[r2SCAN] CoMg4 in Ibam: electric field gradient (EFG) Vzz at cobalt nuclei = -2.58 ×10²¹ V/m², EFG asymmetry parameter η at the Co site = 0.04, absolute value of eQV_zz/h at the cobalt nucleus = 26.2 MHz, highest Co NQR frequency = 5.61 MHz
[r2SCAN] BiIn3Pd4Sr2 in P-4m2: interband ε2 at 3 eV = 5.4, interband ε2 at 5 eV = 5.5
[PBEsol+SOC] VMoP in P-62m: mean density of states in a window of roughly ±0.2 eV centred on EF = 0.795 states/eV per atom
[r2SCAN] (11-20)-oriented manganese(II) carbodiimide surface in R-3m, MnCN2-terminated, with MnCN2 beneath: sphere-integrated magnetisation of the outermost manganese atoms = 3.89 μ_B
[r²SCAN+rVV10] Y3Se2 in R-3m: stiffness matrix element C11 = 123 GPa, stiffness matrix element C12 = 29.2 GPa, stiffness matrix element C13 = 50.0 GPa, stiffness matrix element C33 = 119 GPa, stiffness matrix element C44 = 42.0 GPa, stiffness matrix element C14 = -21.2 GPa
[r2SCAN] NiAu3As8 in R-3: plasma energy = 4.67 eV, root-mean-square Fermi velocity = 6.29 ×10⁵ m/s, resistivity–mean free path product (ρλ) = 14.7 ×10⁻¹⁶ Ω m², ωp,min = 4.55 eV, largest intraband plasma frequency = 4.73 eV, product of resistivity and electron mean free path along the most favourable axis = 14.4 ×10⁻¹⁶ Ω m²
[r2SCAN] NbRuO4 in I4_1md: Curie point = 101 K, mean-field estimate of the ordering temperature = 186 K, Weiss constant θ = 186 K
[r²SCAN+U] CaNiVO9P2 in Pnma, S interstitial (remark: with one O atom pushed out of its site): E_bind (single S interstitial) = -3.00 eV, effective volume of one added sulfur atom = 25.2 Å3
[r2SCAN] PdNi2Ga in P4/mmm, on the lattice of PdNi2Al: total magnetic moment per atom = 0.23 μB per atom
[r²SCAN+rVV10] PSe in C2/m: hole effective mass at 3 degrees from the crystallographic c direction = 0.41 m_e, hole effective mass along [010] = 1.4 m_e, effective mass of holes at 3° to the bc-plane normal = 1.6 m_e
[r²SCAN+rVV10 with HSE06 band edges] IrSi(101)/YF3(010) interface (remark: this method failed a lab check: a barrier's change between two metals on one substrate): n-type SBH = 3.99 eV, p-type SBH = 6.33 eV
[r2SCAN] (11-20)-oriented NiCo3Rh2 surface in P3m1, t_film = 7.7 Å: vacuum work function = 4.45 eV
[r2SCAN] IrSi64 in P-43m: n(Ir 5d) per atom summed over filled states = 8.3, band center ε_5d − EF of occupied Ir states = -3.38 eV, n(Si 3p) per atom summed over filled states = 2.8, band center ε_3p − EF of occupied Si states = -4.01 eV
[SevenNet-l3i5 (machine-learned potential)] AlInSb2 in R3m, same cell size and shape as InGaSb2: lowest q = 0 optical phonon frequency ν_opt (minus sign if imaginary) = 25.09 cm-1
[r²SCAN+rVV10] Cd8Te7Se in F-43m: electric field gradient (EFG) Vzz at selenium nuclei = 0.00 ×10²¹ V/m²
[r2SCAN] Mo2CdCaO8 in I-4: D_calc = 5.128 g/cc, nearest-neighbor distance averaged over all atoms = 1.889 Å, unit-cell edge length a = 5.206 Å, lattice parameter c = 11.29 Å, average Cd-site bond length (8 nearest neighbors) = 2.428 Å
[r2SCAN] akermanite dicalcium magnesium disilicate: modulus of elasticity in shear = 40 GPa, elastic modulus = 107 GPa
[G0W0+BSE] CO2 in Cmce: binding energy of the lowest Q = 0 exciton = 4.803 eV, n at 589 nm including e–h interaction = 1.486 [measured: CO2 (solid, Pa-3): refractive index 1.41 (at 589 nm)]
[r2SCAN] PtThH in P2_1/m: electric field gradient (EFG) Vzz at hydrogen nuclei = 0.03 ×10²¹ V/m²
[HSE06] TiMg in P4/nmm: lowest q = 0 optical phonon frequency ν_opt (minus sign if imaginary) = 129.9 cm-1
[r²SCAN+rVV10 with HSE06 band edges] NbGa3(101)/B(11-20) interface (remark: this method failed a lab check: a barrier's change between two metals on one substrate): n-type SBH = 1.81 eV, p-type SBH = 0.248 eV
[rVV10] chlorine azide in Cmc2_1, under 4 GPa: lowest q = 0 optical phonon frequency ν_opt (minus sign if imaginary) = 89.53 cm-1
[r²SCAN + SOC] InRbCs2O3 in C2/m: spin-orbit-induced spin splitting in the valence band = 0.00 meV, k-linear spin-splitting coefficient of the valence band = 0.00 eV Å, conduction band spin-splitting energy = 0.00 meV, linear spin-splitting coefficient of the conduction band = 0.00 eV Å
[r²SCAN+U] Mn4BiCa3O12 in Pm: logarithmic volume derivative of the magnetic moment = 0.62, inverse volume compressibility = 179 GPa
[r2SCAN] Ruddlesden–Popper TiPrNaO4, neutral Pr-site vacancy, Pr-rich conditions: net magnetic moment change without the 4f contribution = 1 μ_B
[r2SCAN] AuPtLaSi2 in P4/nmm: Fermi-level density of states g(EF) in the presence of SOC = 0.30 per eV per atom
[HSE06] AuSbS2 in P3121: theoretical Eg (direct) = 1.17 eV, theoretical Eg^SOC = 0.65 eV
[r2SCAN] Cr11K3S18 in C2/m: K phonon band center = 99 cm-1, Cr phonon band center = 230 cm-1, S phonon band center = 265 cm-1
[r2SCAN] Ni8SiB2 in C2/m: stiffness matrix element C11 = 367 GPa, stiffness matrix element C12 = 162 GPa, stiffness matrix element C13 = 183 GPa, stiffness matrix element C22 = 409 GPa, stiffness matrix element C23 = 166 GPa, stiffness matrix element C33 = 351 GPa
[revTPSS] AlMnLa2Se6 in Fm-3m: total magnetic moment per atom = 0.40 μB per atom
[r2SCAN] (010)-oriented Cu2SiSeS2 surface in Imm2, Cu-terminated, with S beneath: displacement of surface copper atoms away from the middle of the slab = -0.59 Å
[r²SCAN+rVV10] Pd5B2(100) on top of MoSe2(0001) (remark: this method failed a lab check: work of separation): separation work = 1.17 J m⁻²